DFT results

## CuNiAsO4 [Cmcm], (010) surface, on: cation
r2SCAN+U results
adsorption energy of CO on a metal or metalloid ion: -1.00 eV
adsorption energy of H2O on a metal or metalloid ion: -1.21 eV
adsorption energy of CO on a metal or metalloid ion less that of H2O: 0.21 eV